Q: What does DFT (PBEsol) give for YSc4InN6 (P-3m1)?
A: The unit cell volume (Z = 1) is 143.1 Å³ and the volume per atom is 11.93 Å³.

Task: estimate the DFT (PBEsol) result for A15 V3Ge (Pm-3n).
Answer: unit cell volume 104.3 Å³ and number of atoms in the cell 8

Task: estimate the DFT (r2SCAN) result for CsCl-type CuZr.
Answer: unit cell volume (Z = 1) 34.72 Å³ and volume per atom 17.36 Å³

Q: What does SevenNet-0 (machine-learned potential) give for rhombohedral intermetallic Fe2CoNi (R-3m)?
A: The unit cell volume (hexagonal axes, 12 atoms) is 135.5 Å³ and the volume per atom is 11.29 Å³.

Q: What does r²SCAN+D3(BJ)-ATM give for monoclinic Sn2NbSe3S3 (Cm)?
A: The unit cell volume (Z = 2) is 439.5 Å³ and the volume per atom is 24.42 Å³.

Q: What does DFT (r2SCAN) give for rhombohedral Sr2AsI (R-3m)?
A: The unit cell volume (hexagonal axes) is 434.1 Å³, the number of formula units Z is 3 and the volume per atom is 36.18 Å³.

Q: What does rSCAN give for hexagonal intermetallic NiSn (P63/mmc)?
A: The unit cell volume (Z = 2) is 67.75 Å³ and the volume per atom is 16.94 Å³.

Task: estimate the PW91 result for cubic TaSTe (F-43m).
Answer: unit cell volume 1206 Å³ and number of atoms in the cell 48

Q: What does RPBE give for rock-salt BiSc?
A: The unit cell volume (Z = 4) is 227.0 Å³ and the volume per atom is 28.38 Å³.

Q: What does DFT (r2SCAN) give for cubic lithium platinum arsenide (Li2PtAs) (F-43m)?
A: The unit cell volume is 218.7 Å³, the number of formula units Z is 4 and the volume per atom is 13.67 Å³.

Q: What does DFT (r2SCAN) give for tetragonal intermetallic Rh4PdPt4 (I4/mmm)?
A: The unit cell volume (Z = 2) is 264.6 Å³ and the volume per atom is 14.70 Å³.

Q: What does DFT (r2SCAN) give for orthorhombic intermetallic LaNiCuZn2 (Imm2)?
A: The unit cell volume is 175.6 Å³, the number of atoms in the cell is 10 and the volume per atom is 17.56 Å³.

Q: What does DFT (PBEsol) give for ScAu4 (I4/m)?
A: The unit cell volume (10 atoms) is 172.2 Å³.

Task: estimate the MACE-MPA-0 (machine-learned potential) result for rhombohedral Ge2HfTiO6 (R3m).
Answer: unit cell volume (hexagonal axes) 410.4 Å³ and number of formula units Z 3

Q: What does DFT (LDA) give for rhombohedral Si2Br (R-3m)?
A: The unit cell volume (hexagonal axes, Z = 6) is 422.7 Å³ and the volume per atom is 23.48 Å³.

Task: estimate the DFT (PBEsol) result for monoclinic SnSi2Ge3N8 (Pm).
Answer: unit cell volume 171.1 Å³ and number of formula units Z 1

Task: estimate the EAM (force field) result for bcc Fe (Im-3m).
Answer: unit cell volume (2 atoms) 23.54 Å³

Task: estimate the DFT (PBE) result for monoclinic LiCs2SbS4 (C2).
Answer: unit cell volume 554.6 Å³, number of formula units Z 2 and volume per atom 34.66 Å³

Q: What does r²SCAN+U give for LaNpBr6 (P-6)?
A: The unit cell volume is 250.7 Å³, the number of formula units Z is 1 and the volume per atom is 31.34 Å³.

Q: What does BEEF-vdW give for tetragonal intermetallic LaZnAl3 (I-4m2)?
A: The unit cell volume is 209.2 Å³, the number of atoms in the cell is 10 and the volume per atom is 20.92 Å³.

Q: What does BLYP give for orthorhombic potassium palladium selenide (K2PdSe10) (Pbam) (remark: it relaxed far from the starting structure)?
A: The unit cell volume (52 atoms) is 2121 Å³.

Task: estimate the DFT (LDA) result for IrRh3 (Pm-3m).
Answer: unit cell volume 53.64 Å³ and number of atoms in the cell 4

Task: estimate the DFT (PBEsol) result for tetragonal intermetallic Ca2Ni (I4/mcm).
Answer: unit cell volume 297.3 Å³ and number of formula units Z 4

Q: What does DFT (r2SCAN) give for trigonal intermetallic Pd9SnPb2 (P-3m1)?
A: The unit cell volume is 200.0 Å³, the number of atoms in the cell is 12 and the volume per atom is 16.67 Å³.

Task: estimate the DFT (r2SCAN) result for orthorhombic Al8SiO14 (Pmc21).
Answer: unit cell volume 519.3 Å³ and number of formula units Z 2

Q: What does DFT (r2SCAN) give for CaMgSb (I4/mmm)?
A: The unit cell volume is 321.2 Å³ and the number of formula units Z is 4.

Q: What does PET-OMat-S (machine-learned potential) give for NaAs (P4/mmm)?
A: The unit cell volume (Z = 1) is 41.10 Å³.

Q: What does r²SCAN+rVV10 give for trigonal Pb2P2Te5 (P-3m1)?
A: The unit cell volume (Z = 1) is 261.9 Å³ and the volume per atom is 29.10 Å³.

Q: What does DFT (r2SCAN) give for orthorhombic LaSO (Cmce)?
A: The unit cell volume (Z = 8) is 467.9 Å³.

Q: What does PET-MAD-S 1.6 (machine-learned potential) give for orthorhombic Al2GaInP3As (Pmm2)?
A: The unit cell volume is 178.2 Å³ and the number of formula units Z is 1.

Task: estimate the DFT (r2SCAN) result for hexagonal tantalum barium selenide (TaBaSe2) (P-6m2).
Answer: unit cell volume (Z = 1) 108.6 Å³

Task: estimate the SOGGA result for orthorhombic intermetallic HfTiIr4Ga2 (Cmmm).
Answer: unit cell volume 234.0 Å³, number of formula units Z 2 and volume per atom 14.63 Å³